First-principles data

r2SCAN, from the optical spectrum gives 1T-lithium titanium disulfide (P-3m1, trigonal) an ω_p,intra of 2.31 eV.

r2SCAN, from the optical spectrum predicts that cubic MgPd2Tl (Fm-3m, cubic) has an ω_p,intra of 7.44 eV.